Calculated properties

When BaPd3Si2 in P6/mmm is calculated with r2SCAN, the ħω_p (intraband, unscreened) is 4.28 eV, the minimum Drude plasma frequency over polarization directions is 3.80 eV, the lowest volume plasmon energy E_p is 11.35 eV, the plasmonic figure of merit −ε′/ε″ at 633 nm is 0.48, the total solar absorptance of an opaque surface is 45 % and the visible light transmittance of a 10 nm film is 45 %.
We ran HSE06 on O on N's site in MgHfN2 in I41/amd and found that its (+1/0) CTL above the VBM is 1.78 eV and its (+1/0) CTL below the CBM is 0.00 eV.
When La2GaSb in Cmcm is calculated with r²SCAN+rVV10, the calculated bandgap energy is 0.00 eV.
When KMnO2 in I-42d is calculated with r2SCAN, the shear elastic modulus is 35 GPa and the E is 88 GPa.
When the Mg_{i} defect in MgSe2O5 (magnesium diselenite) in Pbcn is calculated with r²SCAN with HSE06 band edges (remark: further charges may be stable), the ZPL energy for electron capture by the +1 charge state is 2.36 eV, the Franck–Condon relaxation energy on electron trapping by the +1 charge state is 1.25 eV, the ⟨ħω⟩ (e⁻ capture, initial q = +1) is 56 meV, the lower bound on the HR factor for electron capture at charge +1 is 22.3, the classical barrier height E_b for radiationless electron capture at defect charge +1 is 0.25 eV and the photoluminescence peak energy for radiative recombination of a conduction-band electron with the defect in charge state +1 is 1.11 eV.
When Nb11Mo in Immm is calculated with HSE12s, the calculated bandgap energy is 0.00 eV.
We ran HSE06 on Hf3TiRh4Sb4 in P-43m (remark: without LO-TO splitting) and found that its highest optical phonon frequency at Γ is 241 cm⁻¹.
When Cd2TiSe2S2 in Fmm2 is calculated with r2SCAN, the lowest q = 0 optical phonon frequency ν_opt (minus sign if imaginary) is 42.95 cm⁻¹, the one-third of the trace of the high-frequency dielectric tensor is 6.214 and the mean long-wavelength refractive index is 2.493.
We ran HSE06 on LiMgHgF6 in C2/c and found that its calculated bandgap energy is 1.57 eV.
We ran r²SCAN+rVV10 on tetragonal Sn(100) on a cubic ScAl3(110) substrate, coincidence cell 4 and found that its interfacial work of separation is 1.87 J/m², its minimum atom–atom distance between film and substrate is 2.87 Å and its Φ(Sn) − Φ(ScAl3) is 0.702 eV.
We ran r2SCAN on AgWSbO6 in P-31c (at 300 K) and found that its cubic-to-harmonic force ratio in percent at classical thermal displacements is 15, its percentage contribution of four-phonon processes to the scattering of heat-carrying phonons is 16 and its percent of lattice heat conduction due to interband phonon tunneling is 12.
When NiMnTeO6 in P4_2nm is calculated with r²SCAN+U, the average Bader volume per Ni atom is 8.2 Å^3, the average Bader volume per Mn atom is 6.8 Å^3, the average Bader volume per Te atom is 8.6 Å^3 and the average Bader volume per O atom is 11.5 Å^3.
When Pu2Pt2In in P4/mbm is calculated with SevenNet-0 (machine-learned potential) (remark: not the ground state), the E_f is -0.11 eV/atom.
When Nb3V(PO4)6 in P1 is calculated with HSE06, the ion-clamped dielectric constant is 3.16, the refraction index is 1.78, the n_max − n_min is 0.039, the reflectance in the transparent region below the gap is 0.078 and the electronic part of the polarisability (α_el) is 48.0 Å³ per formula unit.
When SrAl2(PO4)2F2 in P2_12_12_1 is calculated with r2SCAN, the 3p orbital population per Al atom (occupied states) is 0.7, the barycentre of the filled part of the Al 3p band referenced to the valence band edge E_v is -5.16 eV, the 3p orbital population per P atom (occupied states) is 1.1, the barycentre of the filled part of the P 3p band referenced to the valence band edge E_v is -5.04 eV, the 2p orbital population per O atom (occupied states) is 5.1 and the barycentre of the filled part of the O 2p band referenced to the valence band edge E_v is -2.66 eV.
We ran r2SCAN on Zr2Co3 in Immm and found that its 4d orbital population per Zr atom (occupied states) is 3.1, its centre of gravity of the occupied Zr 4d states with respect to the Fermi energy is -2.29 eV, its 3d orbital population per Co atom (occupied states) is 7.8 and its centre of gravity of the occupied Co 3d states with respect to the Fermi energy is -2.53 eV.
When a (001)-oriented ScRhGa2 surface in Cmcm (Ga termination above ScRh) is calculated with r2SCAN, the shift of the outer Ga atoms toward the vacuum, relative to the slab midplane is 0.01 Å.
We ran r²SCAN+rVV10 on ordered Mg0.5Zn0.5Se in Pmc2_1 and found that its E_above_hull is 27 meV per atom, its cohesive energy is 3.35 eV/atom and its crystal density is 4.24 g/cm^3.
When InP/Hg0.25Cd0.75S0.4375Se0.5625 on Hg0.25Cd0.75S0.4375Se0.5625(110) is calculated with HSE06+SOC, the valence band offset (InP relative to Hg0.25Cd0.75S0.4375Se0.5625) is 0.474 eV, the calculated energy gap of InP is 1.04 eV and the calculated energy gap of Hg0.25Cd0.75S0.4375Se0.5625 is 1.17 eV.
When the V_{Cu} defect in wurtz-stannite Cu2MgSiS4 (in the growth that favours it most) is calculated with r²SCAN with HSE06 band edges, the formation energy with the Fermi level at midgap is 0.03 eV.
We ran r²SCAN+rVV10 with HSE06 band edges on Dy on Ca's site in CaCdSn2Se4 in P2/m (in the growth that favours it most) and found that its energy of formation for net charge +1 with the electron chemical potential at the VBM is -0.32 eV and its energy of formation for net charge 0 with the electron chemical potential at the VBM is -0.05 eV.
When TiV2O4(OH)2 in P2_1/c is calculated with r²SCAN+U, the crystal density is 3.77 g/cm^3.
We ran r²SCAN+D3(BJ)-ATM on the Bi_{Te} defect (site 2 of 2) in TaTe2H in R3m (1 in 32) and found that its total spin magnetic moment of the cell is 1 μ_B and its highest spin moment of any atom is 0.196 μ_B.
When ordered Sr0.5Ca1.5Ga in Pmc2_1 is calculated with r2SCAN, the 4s orbital population per Ga atom (occupied states) is 1.7, the centre of gravity of the occupied Ga 4s states with respect to the Fermi energy is -5.64 eV, the 4p orbital population per Ga atom (occupied states) is 3.5 and the centre of gravity of the occupied Ga 4p states with respect to the Fermi energy is -0.89 eV.
When Ba6ZrO8 in Fm-3m is calculated with r2SCAN, the E_f is -2.99 eV/atom.
We ran r2SCAN on LaSc2Ag2Sn2 in R-3m and found that its average net Bader charge per La atom is 1.37 e, its average net Bader charge per Sc atom is 1.38 e, its average net Bader charge per Ag atom is -0.90 e and its average net Bader charge per Sn atom is -1.17 e.
We ran r²SCAN+rVV10 on BaSe2S in P-421m and found that its shortest Se–S bond length is 2.24 Å and its shortest Ba–Se bond length is 3.32 Å.
We ran PBEsol on YbPdCu4 in F-43m and found that its calculated bandgap energy is 0.00 eV. Experiment gives YbPdCu4 (F-43m) a band gap of 0 eV (a metal, no gap).
We ran HSE06 with spin-orbit coupling on InGeTe in R-3m and found that its calculated bandgap energy is 0.00 eV.
When CsNa2TaSe3O in Cm is calculated with HSE06, the average O-site bond length (first coordination sphere) is 1.788 Å.
When Y4Ni2InSi4 in C2/m is calculated with r²SCAN, with independent particles, the film extinction coefficient at 365 nm is 2.52 and the film RI at 365 nm is 2.68.
We ran r2SCAN on Ag3B7O13Cl in F-43c and found that its crystal density is 4.54 g/cm^3, its decomposition energy ΔE_d (compound minus competing phases) is 10 meV per atom and its cohesive energy is 5.71 eV/atom.